Calculated properties

Calculations on Ca3C3Te (P-6m2, hexagonal) with r2SCAN yield an energy separation between the two highest valence bands of 0.00 eV.
Calculations on KAgC2 (P4/mmm) with r2SCAN yield an energy separation between the two highest valence bands of 0.00 eV.
With r2SCAN, we obtain for Na8TiAs4 (Fd-3m, cubic) an energy separation between the two highest valence bands of 0.00 eV.
With r2SCAN+rVV10, we obtain for SeS2 (C2, monoclinic) an energy separation between the two highest valence bands of 0.74 eV.
With r2SCAN+rVV10, we obtain for PdF4 (P2/c) an energy separation between the two highest valence bands of 0.15 eV.
With r2SCAN, we obtain for SrCuSbS3 (P21/m, monoclinic) an energy separation between the two highest valence bands of 0.13 eV.
With r2SCAN, we obtain for K3Sc2InO6 (C2/m, monoclinic) an energy separation between the two highest valence bands of 0.00 eV.
Calculations on K6MgBr8 (Fm-3m, cubic) with r2SCAN+rVV10 yield an energy separation between the two highest valence bands of 0.00 eV.
Calculations on AgInAs2O7 (C2/c, monoclinic) with r2SCAN yield an energy separation between the two highest valence bands of 0.00 eV.
With r2SCAN+rVV10, we obtain for Cu2MgGeTe4 (I-42m, tetragonal) an energy separation between the two highest valence bands of 0.00 eV.
Calculations on CsNa2Hg2F7 (I4/mmm) with r2SCAN yield an energy separation between the two highest valence bands of 0.00 eV.
Calculations on KSbP2Se6 (P21, monoclinic) with r2SCAN+rVV10 yield an energy separation between the two highest valence bands of 0.02 eV.